Calculated properties

## Nb3BeC (Cmcm)
DFT-r2SCAN results
total magnetic moment per formula unit: 0.00 μB

## HfNi6Ge4Si2 (P6/mmm)
DFT-PBE results
magnetic moment per formula unit: 0.00 μB

## MnNi6Zn (P4/mmm)
DFT (LDA) results
net moment: 4.10 μB/formula unit

## Sr₂CaPtAsTe₂ (#194)
DFT-r2SCAN results
net magnetic moment: 0.00 μB per formula unit

## Gd₂HgC₂ (#15)
DFT-r2SCAN results
net magnetic moment: 0.00 μB/formula unit

## MnAs₂Se₂S₂ (#15)
r²SCAN+rVV10 results
magnetic moment per formula unit: 0.00 μB

## ScPd2Pb (Fm-3m)
r²SCAN+rVV10 results
magnetic moment per formula unit: 0.00 μB

## InWN₃ (#67)
r²SCANh results
net magnetic moment: 0.00 μB per formula unit

## LaTiPt₂ (#225)
DFT-r2SCAN results
remark: not the ground state
total magnetic moment per formula unit: 1.78 μ_B

## InGa₃N₄ (#26)
DFT-r2SCAN results
total magnetic moment: 0.00 μB/formula unit

## Co3NiSb6As6 (R-3)
DFT-PBE results
total spin moment per formula unit: 0.00 μB

## alpha-RbN3 (I4/mcm)
DFT-r2SCAN results
magnetic moment: 0.00 μB per formula unit

## TaMnB₂ (#26)
DFT-r2SCAN results
total spin moment per formula unit: 2.30 μB

## Ta₂WCo (#225)
AM05 results
remark: another spin order may be lower
total magnetic moment per formula unit: 0.93 μ_B

## Fe₃CoB₈ (#6)
DFT-r2SCAN results
magnetic moment per formula unit: 0.99 μB

## VNO5 (P4/n)
PBE+U results
magnetic moment: 0.00 μB per formula unit